First-principles data

Mg1 Pd1 Y1 (P-62m, #189) by r2SCAN → unscreened intraband plasma energy 3.39 eV, minimum unscreened plasma energy over polarizations 2.82 eV, lowest plasmon energy ħω_pl 11.77 eV, localized surface plasmon resonance quality factor −ε1/ε2 at 633 nm 0.57, solar absorptance of an opaque sample 35 %, visible light transmittance of a 10 nm film 35 %
AcRuOsSi2 (I-4m2) by r2SCAN → unscreened intraband plasma energy 3.97 eV, minimum unscreened plasma energy over polarizations 3.21 eV, lowest plasmon energy ħω_pl 15.18 eV, solar absorptance of an opaque sample 53 %, visible light transmittance of a 10 nm film 32 %, width of the hyperbolic region 0.00 eV